Computed values

- Li2ScSbSe4 (space group P2/m): r2SCAN energy offset between the first and second valence bands 1.43 eV
- Ni3Ru2Al6 (space group Immm), (100) surface, nonmagnetic calculation: r2SCAN surface energy per unit area 2.01 J/m^2
- TiSi2(001) [Fddd] grown on hexagonal Nb4AlC3(0001): r²SCAN+rVV10 work per unit area to separate the interface into two free surfaces 4.35 J/m^2, shortest interatomic distance across the interface 2.55 Å, contact potential difference (CPD) -1.02 eV
- SrS3 (space group Aea2), substitutional fluorine impurity at the sulfur site, 8b position, fractional coordinates 0.14, 0.17, 0.64, optimal growth conditions for forming the defect: r²SCAN+rVV10 with HSE06 band edges (remark: further charges may be stable) formation energy in the 0 charge state with the Fermi level at the valence band maximum 1.06 eV, formation energy in the -1 charge state with the Fermi level at the valence band maximum 1.27 eV